DFT results

Ru2Pd3Sb5 in P21/c by r2SCAN+rVV10 → magnetic moment 0.00 μB per formula unit
beta-BiFeO3 in Pnma by HSE (remark: not the ground state) → magnetic moment 5.00 μB per formula unit